First-principles data

Compound  Space group  Method  Remark  Result
monoclinic Al$_{2}$K$_{2}$O$_{3}$F$_{2}$  C2/m  r2SCAN meta-GGA  has imaginary modes  most negative phonon frequency -32 1/cm; phonon cut-off frequency ν$_{max}$ 1022 1/cm; highest long-wavelength LO phonon frequency ω$_{LO}$ 1022 1/cm
orthorhombic EuKPO$_{4}$  Pnma  r2SCAN meta-GGA  has imaginary modes  most negative phonon frequency -49 1/cm; phonon cut-off frequency ν$_{max}$ 1097 1/cm; highest long-wavelength LO phonon frequency ω$_{LO}$ 1094 1/cm
monoclinic FeSbF$_{4}$  C2/m  r2SCAN+U  has imaginary modes  most negative phonon frequency -89 1/cm
Ba3CaSn2O6  P-3m1  r2SCAN meta-GGA  has imaginary modes  most negative phonon frequency -105 1/cm; phonon cut-off frequency ν$_{max}$ 682 1/cm
monoclinic K$_{3}$NbOHF$_{7}$  C2/c  r2SCAN meta-GGA  has imaginary modes  most negative phonon frequency -47 1/cm; phonon cut-off frequency ν$_{max}$ 1710 1/cm; highest long-wavelength LO phonon frequency ω$_{LO}$ 1710 1/cm
SmN  Fm-3m  r2SCAN meta-GGA  has imaginary modes  most negative phonon frequency -44 1/cm
La3ZnO6  Cmc21  r2SCAN meta-GGA  has imaginary modes  most negative phonon frequency -22 1/cm
Sr2SnTe3  Immm  r2SCAN+rVV10  has imaginary modes  most negative phonon frequency -59 1/cm; phonon cut-off frequency ν$_{max}$ 162 1/cm; highest long-wavelength LO phonon frequency ω$_{LO}$ 162 1/cm
monoclinic Bi$_{3}$O$_{5}$  C2/m  r2SCAN meta-GGA  has imaginary modes  most negative phonon frequency -389 1/cm
Sr2ZrIrO6  #87  r2SCAN meta-GGA  has imaginary modes  most negative phonon frequency -35 1/cm
monoclinic SnMoP$_{2}$O$_{8}$  C2/m  r2SCAN+U  has imaginary modes  most negative phonon frequency -342 1/cm; phonon cut-off frequency ν$_{max}$ 1174 1/cm
trigonal BaGeWO$_{6}$  P-31c  r2SCAN meta-GGA  has imaginary modes  most negative phonon frequency -16 1/cm; phonon cut-off frequency ν$_{max}$ 809 1/cm